First-principles data

* B2 CdO: LDA volume of the unit cell 23.34 Å³, number of formula units Z 1